tetragonal Au1 Mg2 Pd1 in P4/mmm was studied in DFT-r2SCAN, where its elastic constant C<sub>11</sub> equals 160 GPa, its elastic constant C<sub>12</sub> equals 43.4 GPa, its elastic constant C<sub>13</sub> equals 91.3 GPa, its elastic constant C<sub>33</sub> equals 114 GPa, its elastic constant C<sub>44</sub> equals 61.6 GPa and its elastic constant C<sub>66</sub> equals 15.5 GPa.
rhombohedral Mo1 O6 Ta1 V2 in R3 was studied in r²SCAN+U and HSE06, where its elastic constant C<sub>15</sub> equals 10.8 GPa.